Simulation summary

Crystal	Symmetry	Case	Method	Result
RbCr5S8	C2/m, no. 12	600 K	r2SCAN	median speed of the phonons responsible for heat conduction along the easiest heat-flow direction 2.1 km/s; median lifetime of heat-carrying phonons along the direction of highest thermal conductivity 2.6 ps
BaAu2SnS4	C222_1, no. 20	300 K	r²SCAN+rVV10	v_median of heat carriers along the axis of smallest κ 0.97 km/s; median relaxation time of heat-carrying phonons along the lowest-κ direction 23 ps